- Ba-Ni-Pb compound Ba$_5$Ni$_2$Pb (I4/mcm): r2SCAN formation energy -0.18 eV per atom
- VO (vanadium monoxide) (Pm$\bar{3}$m), on the lattice of NbO: LDA net magnetic moment 0.00 μB per atom
- RbBO$_2$ (rubidium metaborate) (Cmc2$_1$): r2SCAN+rVV10 bulk modulus 42 GPa
- Li$_2$SiO$_3$ (lithium metasilicate) (Cmc2$_1$), ion: Li, by: vacancy, directions: 1: r2SCAN (on a learned potential's structures, which DFT didn't relax again where its forces were small, with any size correction from that potential's own relaxations) migration barrier for Li by vacancies along the easiest path 0.19 eV